La<sub>2</sub>Co<sub>2</sub>NiPtAs<sub>4</sub> (C222) by r2SCAN meta-GGA (remark: doubtful: the cell and its end members may not have kept one structure) => mixing energy relative to LaCoNiAs<sub>2</sub> and LaCoPtAs<sub>2</sub> in the I-4m2 structure -3.647 meV atom⁻¹